Computed values

r2SCAN meta-GGA predicts that a neutral missing Ba atom (VBa) in orthorhombic BaNb2O6 (Pbam) (μ_Ba at the Ba-rich limit) has a variation of the total magnetic moment of 0.0 μ_B.